Simulation summary

Calculations on L10 FeNi in P4/mmm (double counting: fixed, kelvin: 1200) with PBEsol+DMFT at 1200 K with a fixed double counting yield a percentage of magnetic-ion-derived states at the poorer edge of the DMFT gap Eg, reported as 0 if Eg is zero or set by a wide band of 0.0 %.